{"formula": "orthorhombic PbRa", "sg": "Cmcm", "xc": "DFT-r2SCAN", "volume of the conventional unit cell (8 atoms) [Å³]": 361.0}
{"formula": "orthorhombic CsNbO6Te", "sg": "Imma", "xc": "DFT-PBEsol", "volume of the conventional unit cell [Å³]": 552.6, "number of formula units Z": 4, "volume per atom [Å³]": 15.35}
{"formula": "LuZrF6", "sg": "Fm-3m", "xc": "DFT-r2SCAN", "volume of the conventional unit cell [Å³]": 610.2, "number of formula units Z": 4}
{"formula": "rhombohedral sodium yttrium sulfide (NaYS2)", "sg": "R-3m", "xc": "DFT-r2SCAN", "volume of the conventional unit cell (hexagonal axes, 12 atoms) [Å³]": 270.7, "volume per atom [Å³]": 22.56}
{"formula": "triclinic S2Sc3Se2", "sg": "P-1", "xc": "DFT-r2SCAN", "volume of the conventional unit cell (Z = 1) [Å³]": 149.6, "volume per atom [Å³]": 21.38}
{"formula": "trigonal AcO6ScTe", "sg": "P312", "xc": "r2SCANh", "volume of the conventional unit cell (9 atoms) [Å³]": 131.9, "volume per atom [Å³]": 14.65}
{"formula": "B1 yttrium monobismuthide", "xc": "DFT (LDA)", "volume of the conventional unit cell (8 atoms) [Å³]": 235.8}
{"formula": "tetragonal HfS4Sn", "sg": "P-4m2", "xc": "MACE-MPA-0 (machine-learned potential)", "volume of the conventional unit cell (Z = 1) [Å³]": 132.5}
{"formula": "MnP-type zirconium monotelluride", "xc": "MACE-MPA-0 (machine-learned potential)", "volume of the conventional unit cell (8 atoms) [Å³]": 196.1, "volume per atom [Å³]": 24.51}
{"formula": "alpha-Cs3Sb2Cl9", "sg": "P321", "xc": "DFT-r2SCAN", "volume of the conventional unit cell [Å³]": 473.9, "number of atoms in the cell": 14}
{"formula": "orthorhombic AlGaNP", "sg": "Pmm2", "xc": "DFT-PBEsol", "volume of the conventional unit cell [Å³]": 60.28, "number of atoms in the cell": 4}
{"formula": "rhombohedral ordered BeMgSe0.5Te1.5", "sg": "R3m", "xc": "PET-OMat-S (machine-learned potential)", "volume of the conventional unit cell (hexagonal axes) [Å³]": 637.8, "number of atoms in the cell": 24}